Simulation summary

[HSE06] CdCl6MgPb (space group No. 163): calculated bandgap = 4.8 eV
[EV93] CdCsMgRbSb2 (space group No. 6), 2 + 2 superlattice: directional harmonic mean hole mass ⟨1/mh*⟩⁻¹ = 0.463 m_e
[r2SCAN+SOC] Ca2F6Zn (space group No. 14), hole transport (remark: The holes are so heavy that they may hop rather than move in bands, which the calculation assumes): 900 K Seebeck coefficient when doped to 1e+18 carriers per cubic centimeter = 891 uV/K, 900 K Seebeck coefficient when doped to 1e+19 carriers per cubic centimeter = 692 uV/K, 900 K Seebeck coefficient when doped to 1e+20 carriers per cubic centimeter = 494 uV/K, 900 K Seebeck coefficient when doped to 1e+21 carriers per cubic centimeter = 295 uV/K
[r²SCAN] C4HfNb2Sc (space group No. 160): g(EF) = 0.27 per eV per atom
[vdW-DF2] magnesium carbodiimide (space group No. 122), (110) face, 15.8 Å film (remark: doubtful: it includes the strain energy of another functional's geometry): γ_surf = 0.6 J/m^2
[r²SCAN] BaO5SnZr (space group No. 15): Sn-site bond length averaged over the 4 nearest neighbours = 1.960 Å
[HSE06+D3(BJ)] β-AuSe (space group C2/m), +1.5% uniaxial strain along [001], other dimensions held: ΔE vs. the undeformed cell = 0.885 meV/atom, uniaxial tensile stress (negative in compression) = 0.898 GPa
[r2SCAN+rVV10] amorphous (In2O3)0.379(SiO2)0.359(WO3)0.262 (remark: a learned potential made the glass): gravimetric density = 5.687 g cm⁻³, Young's modulus E = 80.631 GPa, average cation coordination number = 5.059, mean bond distance = 1.983 Å, energy of formation = -2.210 eV per atom
[r2SCAN+rVV10 with HSE06 band edges] P6/mmm SrAg5(0001) on Fd-3m Si(111) (remark: this method failed a lab check: a barrier's change between two metals on one substrate): n-type Schottky barrier = 0.67 eV, p-type Schottky barrier = 0.45 eV
[r²SCAN] AgAuF6 (space group No. 148): centroid of the Ag-projected phonon DOS = 130 cm-1, centroid of the Au-projected phonon DOS = 184 cm-1, centroid of the F-projected phonon DOS = 267 cm-1
[r2SCAN with HSE06 band edges] molybdenum mononitride/zinc oxide (000-1) (remark: this method failed its lab check): n-type Schottky barrier = 0.60 eV, p-type Schottky barrier = 1.90 eV
[PBEsol] InAlAs2 (space group P3m1), -1% biaxial strain in the (11-20) plane: ΔE vs. the undeformed cell = 1.968 meV/atom, mean in-plane normal stress in the tension-positive convention = -1.224 GPa
[r2SCAN with HSE06 band edges] V2O3(SeO4)2 (space group C2/c), S on O's site, site 8f at 0.1 0.11 0.62, in equilibrium with the phases into which the crystal would decompose (remark: further charges may be stable): E_form (EF at midgap) = 5.08 eV
[HSE06+D3(BJ)] C14H16Cl2N2O6 (space group No. 2), at 4 GPa: electron effective mass m* = 6.27 m_e
[r2SCAN+rVV10] alpha-stannous oxide (space group No. 129), dilute Ta dopant on a Sn site (remark: with a chemical potential of 0.0 eV for the replaced atom): enthalpy of dissolution of the solute from its elemental form = 0.16 eV
[r2SCAN+rVV10] AgBaSe4Te2 (space group No. 121): unscreened plasma energy of the conduction electrons = 4.12 eV, lowest of the three principal unscreened plasma energies = 1.90 eV, position of the lowest plasmon resonance = 14.27 eV, plasmonic quality factor −ε1/ε2 at 633 nm = 0.24, solar absorptance of an opaque sample = 52 %, visible transmittance T_vis at a film thickness of 10 nm = 54 %